| Compound | Space group | Functional | Result |
|---|---|---|---|
| W4Ni2Rh3Ir7 | Pm | r²SCAN | unit cell volume (16 atoms) 223.4 Å³ |
| Au4Zn | I4/mmm | r²SCAN | cell volume (10 atoms) 167.6 Å³ |
| Zr3VB4 | Pm | PET-OMat-S (machine-learned potential) | volume of the unit cell 99.90 Å³; number of formula units Z 1 |
| B2 FeSi | - | PET-OMat-S (machine-learned potential) | unit cell volume (2 atoms) 20.91 Å³ |
| GeO4Sn2Zn | Pm | rVV10 | unit cell volume 140.1 Å³; number of atoms in the cell 8 |
| SeZr2 | P63/mmc | r²SCAN | cell volume (6 atoms) 131.6 Å³; volume per atom 21.94 Å³ |
| CaGe2Sr | Amm2 | MACE-MPA-0 (machine-learned potential) | unit cell volume (8 atoms) 217.7 Å³; volume per atom 27.21 Å³ |
| Ba2Br6Ge | P21/c | r2SCAN+rVV10 | cell volume V (Z = 2) 590.4 Å³ |
| AlN8ScY6 | P2/m | PBEsol | unit-cell volume 211.1 Å³; number of formula units Z 1 |
| S5SbY7 | Cmcm | r2SCAN+rVV10 | cell volume 1185 Å³; number of atoms in the cell 52; volume per atom 22.78 Å³ |
| HgNa2SeSiTe3 | Cm | PBEsol | cell volume 479.1 Å³; number of atoms in the cell 16 |
| CdCs2SSe | Ima2 | r2SCAN+D3(BJ)-ATM | cell volume V (Z = 4) 728.7 Å³; volume per atom 36.44 Å³ |
| Er2SiSn2Te | Cmcm | r²SCAN | cell volume 599.3 Å³; number of atoms in the cell 24; volume per atom 24.97 Å³ |
| GeNi3Si3Ta | Pm | PET-OMat-S (machine-learned potential) | cell volume V (8 atoms) 108.7 Å³ |
| BaIr2P2 | I4/mmm | revPBE | unit-cell volume 205.2 Å³; number of atoms in the cell 10 |
| Ge2PbSi | Pmm2 | RPBE | volume of the unit cell (4 atoms) 112.0 Å³ |